Computed values

| Formula | Space group | System | Theory | Result |
|---|---|---|---|---|
| monoclinic LiTlZnBr4 | P21/m, no. 11 | - | r2SCAN+rVV10 | electron density of states mass 1.4 m_e; effective density of conduction states at 300 K 4.1e+19 per cm³; distance to the next conduction band 0.26 eV; hole mass 2.0 m_e; hole density of states mass 4.4 m_e; effective density of valence states at 300 K 2.3e+20 per cm³ |
| BaSn2O3 | C2/c | (111) surface, ending in Sn over Ba, from the bulk band edges | DFT-r2SCAN | surface electron affinity 2.53 eV |
| tetragonal La2Ru5Ga9 | I4/mmm, no. 139 | - | DFT-r2SCAN | electrons per atom (filled shells, Ga 4s) 1.0; band centre from the Fermi level (filled shells, Ga 4s) -7.05 eV; electrons per atom (filled shells, Ga 4p) 2.0; band centre from the Fermi level (filled shells, Ga 4p) -3.73 eV |
| Zr2P3S | P4mm | - | DFT-r2SCAN | colour CIELAB (L*) 78; colour CIELAB (a*) -2; colour CIELAB (b*) 4; colour CIELAB (C*) 4 |